With r²SCAN, we obtain for CuSn with Zn on 3 of 10 Cu sites and Bi on 2 of 10 Sn sites (remark: it fails the test of stability) a reaction volume change ΔV/V0 (elements → compound) of -3.63 %, an enthalpy of formation from the elements of 0.00894 eV/atom and an energy above competing phases of 0.066 eV/atom.

With PET-MAD, harmonic, on a structure that the potential relaxed and DFT didn't, we obtain for AgAlTi2O6 (space group C2/m) a MLIP ratio of the top to the bottom of the first phonon gap (1 if gapless) of 1, a zero-point energy from a machine-learned potential of 69.5 meV per atom and a vibrational entropy at 298 K by a learned potential of 187 J/(mol K).